Calculated properties

We ran r2SCAN meta-GGA on hexagonal YRu$_2$Ga$_3$ (space group P6/mmm) and found that its unit cell volume is 101.7 Å³ and its number of atoms in the cell is 6.
We ran BEEF-vdW on triclinic Fe$_2$CrO$_3$F$_3$ (space group P$\bar{1}$) and found that its conventional cell volume is 426.6 Å³ and its number of atoms in the cell is 36.
We ran GFN1-xTB (tight binding) on InGa2AlP2As2 (space group Fmm2) and found that its cell volume is 740.4 Å³ and its number of atoms in the cell is 32.
When monoclinic PdSnP (space group P2$_1$/c) is calculated with r2SCAN meta-GGA, the volume of the conventional unit cell is 231.4 Å³, the number of formula units Z is 4 and the volume per atom is 19.28 Å³.